Within PET-OMAD-S (machine-learned potential), MgLa3Pt2AuIn2 (space group Amm2) is found to have a volume of the conventional unit cell (Z = 2) of 424.5 Å³.
MgCd2ZnTe2S2 (space group P1) was studied in PBEsol, where its volume of the conventional unit cell equals 216.6 Å³, its number of atoms in the cell equals 8 and its volume per atom equals 27.08 Å³.
Ti2Co3Al (space group P4/mmm) was studied in r²SCAN, where its cell volume equals 76.18 Å³ and its number of atoms in the cell equals 6.
PtNiCu2Al4 (space group Pmmm) was studied in PBEsol, where its unit cell volume (Z = 1) equals 103.7 Å³.
Within PET-OMAD-S (machine-learned potential), ZrW2TiSi4 (space group Pmm2) is found to have a conventional cell volume of 123.7 Å³ and a number of atoms in the cell of 8.
Within PBEsol, Ba2LaNbO6 (space group C2/m) is found to have a unit cell volume (20 atoms) of 316.0 Å³ and a volume per atom of 15.80 Å³.
Within rev-vdW-DF2, SnWSe4 (space group P2/m) is found to have a cell volume (6 atoms) of 143.8 Å³.
Y2MgGa2 (space group P4/mbm) was studied in r²SCAN, where its unit cell volume equals 233.3 Å³, its number of formula units Z equals 2 and its volume per atom equals 23.33 Å³.
In3GaSbAs3 (space group Pmm2) was studied in PBE+D3, where its unit-cell volume equals 233.3 Å³ and its number of formula units Z equals 1.
C2H2N4O2 (space group P21/c) was studied in r²SCAN+rVV10, where its volume of the conventional unit cell (Z = 8) equals 800.8 Å³.
Within r²SCAN, MgMoO4 (space group P21/c) is found to have a volume of the conventional unit cell of 639.9 Å³, a number of formula units Z of 4 and a volume per atom of 26.66 Å³.
Be2Sn2PAs3 (space group C2) was studied in MACE-MPA-0 (machine-learned potential), where its volume of the unit cell equals 351.0 Å³, its number of atoms in the cell equals 16 and its volume per atom equals 21.94 Å³.
Within r²SCAN, Mg3Si2As4 (space group C2/c) is found to have a cell volume of 736.6 Å³ and a number of formula units Z of 4.
Within HSE06, ScInS2 (space group R3m) is found to have a volume of the unit cell (hexagonal axes) of 273.1 Å³ and a number of formula units Z of 3.
Within HSE06, Pd3InSnBi (space group R3) is found to have a cell volume V (hexagonal axes, Z = 3) of 370.0 Å³.
Within PET-OMAD-S+D3(BJ) (machine-learned potential), Cd3S2Se (space group C2/c) is found to have a unit-cell volume (24 atoms) of 476.6 Å³.